r²SCAN+rVV10 gives amorphous Ta60Zr40 oxide (remark: a learned potential made the glass) a Cahill-Pohl minimum thermal conductivity at 300 K of 0.87 W/m-K, a Cahill-Pohl minimum thermal conductivity at high temperature of 0.96 W/m-K, a speed of sound (longitudinal) of 4.75 km s⁻¹ and a shear wave speed of 2.48 km s⁻¹.
r²SCAN+rVV10 predicts that amorphous Si36N34H30 at 2.530 g/cm³ (remark: a learned potential made the glass) has a Cahill-Pohl minimum thermal conductivity at 300 K of 1.5 W/m-K, a Cahill-Pohl minimum thermal conductivity at high temperature of 2.2 W/m-K, a speed of sound (longitudinal) of 8.45 km s⁻¹ and a shear wave speed of 4.75 km s⁻¹.
r²SCAN+rVV10 predicts that non-crystalline Te₄₇Ge₃₄Sb₁₉ (remark: a learned potential made the glass; its conductivities tend to be high) has a Cahill-Pohl minimum thermal conductivity at 300 K of 0.29 W/m-K, a Cahill-Pohl minimum thermal conductivity at high temperature of 0.29 W/m-K, a speed of sound (longitudinal) of 2.50 km s⁻¹ and a shear wave speed of 1.38 km s⁻¹.
r²SCAN+rVV10 predicts that non-crystalline C₈₄Si₉O₇ (density 2.307 g/cm³) (remark: a learned potential made the glass) has a Cahill-Pohl minimum thermal conductivity at 300 K of 1.7 W/m-K, a Cahill-Pohl minimum thermal conductivity at high temperature of 2.9 W/m-K, a speed of sound (longitudinal) of 10.9 km s⁻¹ and a shear wave speed of 6.42 km s⁻¹.
r²SCAN+rVV10 gives non-crystalline B₀.₈C₀.₂ (density 1.972 g/cm³) (remark: a learned potential made the glass) a Cahill-Pohl minimum thermal conductivity at 300 K of 1.8 W/m-K, a Cahill-Pohl minimum thermal conductivity at high temperature of 3.2 W/m-K, a speed of sound (longitudinal) of 11.5 km s⁻¹ and a shear wave speed of 7.16 km s⁻¹.
r²SCAN+rVV10 gives non-crystalline Al₂O₃-La₂O₃ (35 mol% La₂O₃, balance Al₂O₃) (remark: a learned potential made the glass) a Cahill-Pohl minimum thermal conductivity at 300 K of 1.0 W/m-K, a Cahill-Pohl minimum thermal conductivity at high temperature of 1.2 W/m-K, a speed of sound (longitudinal) of 5.84 km s⁻¹ and a shear wave speed of 3.02 km s⁻¹.
r²SCAN+rVV10 predicts that non-crystalline Hf₀.₉₁Zr₀.₀₉O₁.₈N₀.₁₄ (remark: a learned potential made the glass) has a Cahill-Pohl minimum thermal conductivity at 300 K of 0.93 W/m-K, a Cahill-Pohl minimum thermal conductivity at high temperature of 1.0 W/m-K, a speed of sound (longitudinal) of 4.85 km s⁻¹ and a shear wave speed of 2.52 km s⁻¹.
r²SCAN+rVV10 predicts that non-crystalline C₀.₅₆H₀.₄₄ (density 2.308 g/cm³) (remark: a learned potential made the glass; the glass is under strong stress) has a Cahill-Pohl minimum thermal conductivity at 300 K of 2.1 W/m-K, a Cahill-Pohl minimum thermal conductivity at high temperature of 5.0 W/m-K, a speed of sound (longitudinal) of 12.7 km s⁻¹ and a shear wave speed of 7.02 km s⁻¹.